Computed values

Crystal; Space group; Theory; CIE L*; CIELAB a*; b* (CIELAB color); C*
Mg4Cu3Au; P4/mmm; r2SCAN; 92; -3; -1; 3
AgGa; Pmmn; r2SCAN; 89; 2; 0.00; 2
LaPd4Sn12; Im-3; r2SCAN; 85; -2; 1; 2
LaFeCo3B; P6/mmm; r2SCAN; 80; -2; 1; 3
Hf3Ni2Cu; Cmmm; r2SCAN; 72; 1; 0.00; 1
CaMg4Rh; Pmma; r2SCAN; 81; 4; -1; 4
Ca2Ni7GaP3; I-4m2; r2SCAN; 78; -3; 6; 7
PtRh2S4; Fd-3m; r2SCAN; 74; 2; -1; 2
NbCoSi; P4/nmm; r2SCAN; 77; 2; 3; 3
rutile iridium(IV) oxide; -; r2SCAN; 45; 15; -3; 15
Y3Se2S2; C2/m; r²SCAN+rVV10; 42; 0.00; -15; 15
La2Zn7In; P-4m2; r2SCAN; 79; -2; 3; 3
Mg4RhZn; I4/mcm; r2SCAN; 85; 1; 6; 6
Zr2NiGe2; C2/m; r2SCAN; 75; 2; 4; 4
Sc2Hf3ZrN6; C2/m; r2SCAN; 95; -14; 43; 45
La4AuGa12; Im-3m; r2SCAN; 87; -3; 4; 5